At the DFT (r2SCAN) level, La3Cu3Sb4 in I-43d shows a unit-cell volume of 966.8 Å³, a number of atoms in the cell of 40 and a volume per atom of 24.17 Å³.
At the r2SCAN+rVV10 level, PdTeO3 in C2/m, monoclinic shows a volume of the unit cell of 268.0 Å³ and a number of formula units Z of 4.
According to MACE-MPA-0 (machine-learned potential), rock-salt silver monochloride has a volume of the conventional unit cell of 178.1 Å³ and a number of formula units Z of 4.
At the DFT (PBEsol) level, ordered In0.2Ga0.4Al0.4As0.2Sb0.8 in C2, monoclinic shows a unit cell volume (40 atoms) of 1144 Å³.
According to hybrid DFT (HSE06), YSc2InC in P4/mmm has a cell volume of 101.9 Å³, a number of formula units Z of 1 and a volume per atom of 20.37 Å³.
According to r2SCANh, trilead bis(orthophosphate) (Pb3(PO4)2) in C2/c, monoclinic has a unit-cell volume of 817.4 Å³, a number of formula units Z of 4 and a volume per atom of 15.72 Å³.
According to PET-MAD-S 1.6 (machine-learned potential), GeSi3 in P2/m, monoclinic has a cell volume of 166.2 Å³ and a number of formula units Z of 2.
According to rVV10, TiMo2S5Se in Cm, monoclinic has a volume of the conventional unit cell (Z = 2) of 345.3 Å³.
At the PET-OMAD-S (machine-learned potential) level, PtAg3 in Pm-3m shows a volume of the unit cell of 64.26 Å³ and a number of atoms in the cell of 4.
At the r2SCAN+D4 level, LiGeI3 in R3m, rhombohedral shows a cell volume (hexagonal axes) of 521.9 Å³ and a number of atoms in the cell of 15.
At the PBE+D3 level, In5Ga3Se5S3 in Pm shows a cell volume V of 436.6 Å³, a number of formula units Z of 1 and a volume per atom of 27.28 Å³.
According to DFT (r2SCAN), the Nb-Al compound Nb5Al in C2/m, monoclinic has a volume of the unit cell of 212.3 Å³ and a number of formula units Z of 2.